DFT results

When AlB3N4 (P-43m, No. 215) (+3% strain along the [111] axis, no transverse cell relaxation) is calculated with DFT-LDA, the energy difference ΔE with respect to the unstrained lattice is 12.86 meV atom⁻¹ and the uniaxial stress (tension positive) is 20.04 GPa.
When Al3InSe4 (Pm-3m, No. 221) (+1.6% [110] uniaxial strain) is calculated with GGA-PBEsol, the energy difference ΔE with respect to the unstrained lattice is 0.771 meV atom⁻¹ and the uniaxial stress (tension positive) is 0.631 GPa.
When PdNiIn2Bi (P3m1, No. 156) ((10-10) biaxial strain, ε = +1.5%) is calculated with PET-OMat-S (machine-learned potential), the energy difference ΔE with respect to the unstrained lattice is 2.394 meV atom⁻¹ and the average in-plane stress (tensile positive) is 1.206 GPa.
We ran PET-OMat-S (machine-learned potential) on MnFe11Ir4 (Pm-3m, No. 221) ((001)-plane biaxial strain: +1.6%, cell clamped out of plane) and found that its energy difference ΔE with respect to the unstrained lattice is 7.318 meV atom⁻¹ and its average in-plane stress (tensile positive) is 5.737 GPa.